{"compound": "Au3Ag2Zn", "space_group": "Cmmm", "system": "uniaxial strain ε = -1% along [100]", "method": "r2SCAN meta-GGA", "density of states within about 0.4 eV of the Fermi level [states/eV per atom]": 0.261, "energy relative to the unstrained cell [meV/atom]": 0.119, "uniaxial stress, positive in tension [GPa]": -0.206}
{"compound": "SrCu2O2", "space_group": "I4_1/amd", "method": "r2SCAN meta-GGA", "strongest Raman line [cm-1]": 534, "strongest Raman line percent of area": 65, "strongest Raman line efficiency [×10⁻⁹ per cm per sr]": 110, "total Raman efficiency [×10⁻⁹ per cm per sr]": 170, "mean electronic permittivity": 5.56}
{"compound": "YNi3AlB", "space_group": "P6/mmm", "system": "neutral Ni-on-B antisite, 36-atom cell", "method": "r2SCAN meta-GGA", "density of states within about 0.4 eV of the Fermi level [states/eV per atom]": 0.528}
{"compound": "Sr2GdNbO6", "space_group": "P21/c", "method": "r2SCAN meta-GGA", "site moments (Gd) [μB]": 6.84}
{"compound": "SrZr(PO4)2", "space_group": "P-3m1", "method": "r2SCAN meta-GGA", "r2SCAN gap without the coupling [eV]": 4.30}
{"compound": "RhOF", "space_group": "P2_1", "method": "HSE06 hybrid DFT", "calculated least direct gap [eV]": 1.66}
{"compound": "GeS0.75Se1.25", "space_group": "Fdd2", "system": "randomly mixed alloy", "method": "r²SCAN+rVV10", "formation energy [eV per atom]": -0.3}
{"compound": "Nb36PtSi23", "space_group": "Pmm2", "method": "r2SCAN meta-GGA", "calculated band gap [eV]": 0.0}
{"compound": "MgPdZn6", "space_group": "C2/m", "method": "r2SCAN meta-GGA", "interband ε2 (3 eV)": 12, "interband ε2 (5 eV)": 4.0}
{"compound": "NbPtSi/AlGaN2(000-1) contact", "method": "r²SCAN with HSE06 band edges", "remark": "this method failed its lab check", "electron barrier [eV]": 1.80, "hole barrier [eV]": 2.38}
{"compound": "Cs2LiScCl6", "space_group": "R-3m", "system": "Gd at the Li position (GdLi), in the growth limit that most favours this defect", "method": "r²SCAN+rVV10 with HSE06 band edges", "remark": "further charges may be stable", "formation energy with Fermi level at valence band top (charge +2) [eV]": -7.77, "formation energy with Fermi level at valence band top (charge +1) [eV]": -4.14, "formation energy with Fermi level at valence band top (charge 0) [eV]": 0.53}
{"compound": "Na2Ir(OH)6", "space_group": "P-1", "method": "HSE06 hybrid DFT", "calculated least direct gap [eV]": 2.03}
{"compound": "Th2Si", "space_group": "I4/mcm", "method": "r2SCAN meta-GGA", "shear modulus [GPa]": 45, "Young's modulus [GPa]": 113}
{"compound": "La2Pd3Al4Sn", "space_group": "P-4m2", "method": "r2SCAN meta-GGA", "interband ε2 (0.5 eV)": 71, "interband ε2 (0.75 eV)": 51, "interband ε2 (1 eV)": 25, "interband ε2 (1.25 eV)": 19, "interband ε2 (1.5 eV)": 16, "interband ε2 (2 eV)": 19}
{"compound": "Er2CdS4 spinel", "method": "B3LYP", "remark": "4f levels left out", "calculated band gap [eV]": 2.5, "experiment": "optical gap 1.8 eV (spinel, approximate, optical absorption)"}
{"compound": "Li4PdCrO6", "space_group": "C2", "method": "r2SCAN meta-GGA", "magnetisation [T]": 0.22}
{"compound": "ScZrRuIn", "space_group": "P4mm", "method": "PBEsol+DMFT", "largest lasting moment of a d shell in the paramagnet [μB]": 0.000, "largest instantaneous moment of a d shell [μB]": 1.475, "mass enhancement of the quasiparticles": 1.024}
{"compound": "CsMn(CO3)2", "space_group": "P-1", "method": "r²SCAN + spin-orbit coupling", "orbital moments (spins along [0.79 1 0.42], Mn) [μB]": -0.025}
{"compound": "CaAgZnIn", "space_group": "F-43m", "method": "r2SCAN meta-GGA", "electrons per atom (filled shells, Ag 4d)": 9.9, "band centre from the Fermi level (filled shells, Ag 4d) [eV]": -5.12, "electrons per atom (filled shells, Zn 3d)": 10, "band centre from the Fermi level (filled shells, Zn 3d) [eV]": -7.53, "electrons per atom (filled shells, In 5s)": 1.5, "band centre from the Fermi level (filled shells, In 5s) [eV]": -5.72}
{"compound": "Cmcm V2B3(010) on Pm-3m LaPd3(100)", "method": "r²SCAN+rVV10", "work of separation [J/m²]": 5.07, "shortest distance across [Å]": 2.41, "contact potential [eV]": -0.645}
{"compound": "Mg8Ag2Sn", "space_group": "Imm2", "method": "r2SCAN meta-GGA", "unscreened plasma energy of free electrons [eV]": 4.89, "least unscreened plasma energy over polarisations [eV]": 4.38, "lowest plasmon [eV]": 11.18, "plasmonic quality −ε1/ε2 at 633 nm": 0.77, "sunlight absorbed by an opaque piece [%]": 24, "daylight through a 10 nm film [%]": 16}
{"compound": "gadolinium oxide (Gd2O3)", "space_group": "Ia-3", "method": "r2SCAN meta-GGA", "electron effective mass [electron masses]": 0.64}
{"compound": "Ca2S", "space_group": "R-3m", "method": "r²SCAN+rVV10", "mean Bader basin volume (Ca) [Å³]": 20.2, "mean Bader basin volume (S) [Å³]": 33.1}
{"compound": "CdZn4S5", "space_group": "P3m1", "system": "In at the Cd position (InCd), Wyckoff position 1a (0, 0, 0)", "method": "HSE06 hybrid DFT", "remark": "further charges may be stable", "transition level above valence band (+1/0) [eV]": 2.52, "transition level below conduction band (+1/0) [eV]": 0.05}